Calculated properties

* Mn8RbAs4Te2 in I4/mmm: DFT-r2SCAN cell volume (Z = 2) 709.8 Å³
* zirconium germanate in Cmmm: rigid-ion Morse (force field) unit cell volume 132.7 Å³, number of formula units Z 2, volume per atom 11.06 Å³
* HgCdTe2 in Fdd2: DFT-r2SCAN unit-cell volume 1133 Å³, number of formula units Z 8
* SnPb4Se5 in R-3m: DFT-r2SCAN cell volume V (hexagonal axes) 871.5 Å³, number of formula units Z 3
* cubic mercuric fluoride: MACE-MPA-0 (machine-learned potential) cell volume 182.3 Å³, number of atoms in the cell 12
* TiScO in P3m1: DFT-r2SCAN unit cell volume (Z = 2) 81.66 Å³
* cupric oxide in P42/mmc: r²SCAN+U unit cell volume 43.20 Å³, number of atoms in the cell 4, volume per atom 10.80 Å³
* Ti5Pb in P2/m: GAM volume of the unit cell 110.8 Å³, number of atoms in the cell 6
* ordered In0.2Ga0.8P in Imm2: DFT-PBE volume of the conventional unit cell 437.5 Å³, number of atoms in the cell 20
* scheelite-type LuVO4 in I41/a: DFT-r2SCAN unit cell volume 271.5 Å³, number of formula units Z 4
* Al7P3Sb2As2 in P1: DFT-PBE volume of the unit cell 335.3 Å³, number of formula units Z 1
* YCeTl2S4 in P2/m: r²SCAN+rVV10 unit cell volume 215.5 Å³, number of atoms in the cell 8
* SnZrLi8O8 in Amm2: DFT-HSE06 cell volume (36 atoms) 379.2 Å³, volume per atom 10.53 Å³
* Ba2ZrTiO6 in P4/mmm: PET-MAD-S 1.6+D3(BJ) (machine-learned potential) unit cell volume 136.5 Å³, number of formula units Z 1
* NbSc2B6 in P6/mmm: DFT-PBEsol conventional cell volume (Z = 1) 84.60 Å³, volume per atom 9.400 Å³
* Be2TeSe in P-4m2: r²SCAN+rVV10 unit cell volume (4 atoms) 78.72 Å³
* Ir3WV in P-1: DFT-r2SCAN unit cell volume 143.3 Å³, number of atoms in the cell 10
* Ta4Ru in I4/m: DFT-r2SCAN cell volume V (Z = 2) 170.1 Å³
* Ti3NbSi4 in Pmmm: PET-MAD-S 1.6 (machine-learned potential) conventional cell volume (8 atoms) 118.4 Å³
* SnGeS3 in P21/c: r²SCAN+rVV10 volume of the conventional unit cell 490.2 Å³, number of atoms in the cell 20
* Cu2O in Cmcm: r²SCAN+rVV10 unit cell volume 153.3 Å³, number of formula units Z 4
* thiogallate-type cadmium thioaluminate: HSEsol cell volume 309.7 Å³, number of formula units Z 2
* Sc6AsSe3S2 in C2/m: DFT-r2SCAN conventional cell volume (24 atoms) 468.5 Å³
* CuPd2Ca2 in Immm: DFT-PBEsol unit cell volume 200.4 Å³, number of formula units Z 2